compound & symmetry & case & experimental value & method & result \\
\hline
strontium platinum germanide (Sr$_{3}$Pt$_{2}$Ge$_{4}$) & C2/m, no. 12 & - & - & DFT (r2SCAN) & elastic constant C$_{46}$ -2.2 GPa \\
ZrO$_{2}$ (zirconium oxide) & P2$_{1}$/c, no. 14 & tin hopping between interstitial positions, monoclinic, q=+4 & - & hybrid DFT (HSE06) & migration energy (E$_{m}$) parallel to [1 0 1] 2.05 eV \\
calcium gallium nitride (Ca$_{6}$GaN$_{5}$) & P6$_{3}$/mcm, no. 193 & calcium antisite on the gallium site ($\mathrm{Ca_{Ga}}$) & - & r²SCAN with HSE06 band edges & zero-phonon line for electron capture in charge state 0 0.81 eV; Franck–Condon relaxation energy on electron trapping by the 0 charge state 0.51 eV; avg. phonon energy (e⁻ capture at q = 0) 46 meV; S (Huang–Rhys, lower bound) for e⁻ capture at q = 0 11.0; configuration-coordinate crossing-point barrier for electron capture by the 0 charge state 0.04 eV \\
galena (PbS) & Fm-3m & (100) surface & - & r²SCAN+rVV10 & E$_{surf}$ 0.4 J/m² \\
Mo$_{2}$SBr$_{2}$ & Cmcm, no. 63 & - & band gap = 1.64 eV (single crystal, direct, freshly cleaved bulk crystal surface, p-type, scanning tunneling spectroscopy) & DFT (r2SCAN) & E$_{g}$ (r2SCAN, no SOC) 1.21 eV \\
barium neodymium bismuth oxide (Ba$_{2}$NdBiO$_{6}$) & C2/m, no. 12 & - & - & DFT (r2SCAN) & elastic constant C$_{11}$ 205 GPa; elastic constant C$_{12}$ 64.4 GPa; elastic constant C$_{13}$ 89.1 GPa; elastic constant C$_{22}$ 197 GPa; elastic constant C$_{23}$ 90.3 GPa; elastic constant C$_{33}$ 197 GPa \\
B1 lanthanum mononitride & - & at a pressure of 3 GPa & - & vdW-DF3-opt2 & calculated band gap E$_{g}$ 0.0 eV \\
GdFe3O6 & Pnma & - & - & DFT (r2SCAN) & net magnetization 0.0 μB/atom \\
scheelite-type yttrium vanadate & I4$_{1}$/a, no. 88 & - & - & r²SCANh & net magnetization 0.0 μB/atom \\
calcium lanthanum bismuth telluride (Ca$_{4}$LaBiTe$_{4}$) & I4/m, no. 87 & - & - & DFT (r2SCAN) & ΔH$_{f}$ -1.8 eV per atom \\
tin rhenium sulfide (SnReS$_{4}$) & C2/m, no. 12 & at a pressure of 4 GPa & - & r²SCAN+rVV10 & length of lattice vector a 12.10 Å; cell length b 3.358 Å; c lattice constant 6.415 Å; D$_{calc}$ 6.342 g/cm³; mean nearest-neighbor separation 2.401 Å; shortest Re nearest-neighbour distance 2.346 Å \\
HgTlAt & P4/nmm, no. 129 & - & - & r²SCAN+rVV10 shifted to the HSE06 gap & n(0) 3.21; optical dielectric constant 10.3; refractive index at a wavelength of 589 nm 4.37; long-wavelength birefringence 0.018; optical anisotropy Δn (589 nm) 0.062; photon energy at which the direct absorption coefficient reaches 1 μm⁻¹ 1.85 eV \\
T′-lanthanum copper oxide & I4/mmm, no. 139 & hydrogen-on-oxygen substitution ($\mathrm{H_{O}}$) (6-fold site), site fraction 1/20 & - & DFT (r2SCAN) & average DOS within approximately ±0.4 eV of the Fermi level 0.109 states/eV per atom \\
Hg$_{2}$GeS$_{4}$ & I$\bar{4}$2m, no. 121 & - & - & evGW0@r²SCAN & calculated minimum direct energy gap 2.260 eV; median ħω of optical transitions 6.239 eV \\
Sr$_{2}$MgWO$_{6}$ (strontium magnesium tungstate) & P2$_{1}$/c, no. 14 & - & - & DFT (r2SCAN) & m$_{h}$* (∥ b) 2.0 m_e; hole effective mass along the a axis 2.0 m_e; hole effective mass perpendicular to the ab plane 4.7 m_e \\
Zr8Bi & I4/mmm & - & - & DFT (r2SCAN) & width of the hyperbolic frequency range 0.00 eV; mean imaginary dielectric constant ε₂ due to interband transitions at wavelengths of 800 to 2500 nm 53 \\
BiVO$_{4}$ (bismuth orthovanadate) & Pbcn, no. 60 & (010) facet & - & r²SCAN+rVV10 & E$_{surf}$ 0.5 J/m² \\
CdTe (cadmium(II) telluride) & - & ruthenium-on-cadmium substitution ($\mathrm{Ru_{Cd}}$) & - & r²SCAN+rVV10 with HSE06 band edges & PL band width W(300 K) for electron capture by the +1 state 0.25 eV \\
copper mercury indium sulfide (CuHg$_{2}$InS$_{4}$) & Pmn2$_{1}$, no. 31 & - & - & DFT (r2SCAN) & root-mean-square displacement of copper atoms along a at 298 K 0.141 Å; u$_{rms}$(Cu) along b at 298 K 0.135 Å; r.m.s. amplitude of thermal vibration of Cu along the c-axis at T = 298 K 0.137 Å; root-mean-square displacement of mercury atoms along a at 298 K 0.163 Å; u$_{rms}$(Hg) along b at 298 K 0.157 Å; r.m.s. amplitude of thermal vibration of Hg along the c-axis at T = 298 K 0.160 Å \\
Sc$_{5}$Rh$_{4}$Pt intermetallic & P4/mmm, no. 123 & - & - & DFT (r2SCAN) & DOS at E$_{F}$ with SOC 0.41 per eV per atom; E$_{coh}$ (SOC) 5.73 eV per atom \\
Ba$_{8}$Sb$_{5}$Cl & I$\bar{4}$, no. 82 & - & - & r²SCAN+rVV10 & m$_{n}$* parallel to the (001) plane 1.2 m_e; electron effective mass along the c axis 0.29 m_e \\
CaSc2TiO6 & R3 & holes & - & HSE06 + SOC & Seebeck coefficient α for a doping density of 1e+18/cm³ at room temperature 731 μV/K; Seebeck coefficient α for a doping density of 1e+19/cm³ at room temperature 533 μV/K; Seebeck coefficient α for a doping density of 1e+20/cm³ at room temperature 337 μV/K; Seebeck coefficient α for a doping density of 1e+21/cm³ at room temperature 156 μV/K \\
BaNiIn3 & I4mm & - & - & DFT (r2SCAN) & bulk modulus 54 GPa \\
1T'-tantalum(IV) telluride & C2/m, no. 12 & - & - & r²SCAN+D4 & ΔH$_{f}$ -0.4 eV per atom \\